orthorhombic V4ZnGa3 (Pmna, orthorhombic) | r2SCAN | unit-cell volume (16 atoms) 222.7 Å³
cubic W6IrAl (Pm-3, cubic) | r²SCAN+SOC | unit-cell volume (8 atoms) 123.8 Å³
Ti4InAlO2 (P-6m2) | MACE-MPA-0 (machine-learned potential) | unit-cell volume (8 atoms) 109.0 Å³
monoclinic NbZr2TiSi4 (Pm, monoclinic) | PBE | unit-cell volume (16 atoms) 263.7 Å³
cubic BaNi3As3 (Pm-3n, cubic) | r2SCAN | unit-cell volume 274.4 Å³ | number of formula units Z 2
Hg2Zn4S3Se3 (P3m1) | Stillinger-Weber (force field) | unit-cell volume (12 atoms) 276.4 Å³ | volume per atom 23.03 Å³
monoclinic CSi2 (C2/m, monoclinic) | PET-OMat-S (machine-learned potential) | unit-cell volume 161.1 Å³ | number of formula units Z 4
LiB (P63/mmc) | PBE | unit-cell volume (Z = 2) 43.44 Å³ | volume per atom 10.86 Å³
orthorhombic Ir6Cu3Mg2Zn (Cmm2, orthorhombic) | PET-OMAD-S (machine-learned potential) | unit-cell volume 333.0 Å³ | number of atoms in the cell 24
orthorhombic TiZr3O8 (Pmmm, orthorhombic) | r2SCAN | unit-cell volume 126.6 Å³ | number of formula units Z 1 | volume per atom 10.55 Å³
orthorhombic Ta2HfW3 (Cmmm, orthorhombic) | HSE06 | unit-cell volume (12 atoms) 207.2 Å³ | volume per atom 17.26 Å³
tetragonal AcOBr (P4/nmm, tetragonal) | r²SCAN+D4 | unit-cell volume (Z = 2) 137.7 Å³ | volume per atom 22.95 Å³
hexagonal Sc2TaB6 (P6/mmm, hexagonal) | r²SCAN+rVV10 | unit-cell volume 85.59 Å³ | number of formula units Z 1
monoclinic NaCrGeS3 (P21/m, monoclinic) | r²SCAN+rVV10 | unit-cell volume (12 atoms) 237.8 Å³ | volume per atom 19.82 Å³
TiRuCu (I4mm) | r2SCAN | unit-cell volume (Z = 2) 82.82 Å³ | volume per atom 13.80 Å³
monoclinic VSnSe4 (C2/m, monoclinic) | PBE+D3(BJ) | unit-cell volume 267.6 Å³ | number of atoms in the cell 12 | volume per atom 22.30 Å³